DFT results

With r2SCAN+U, we obtain for rhombohedral Na3Co(NO2)6 [R-3] a m_e* in the ab plane of 5.9 mₑ and an electron effective mass along the c axis of 2.8 mₑ.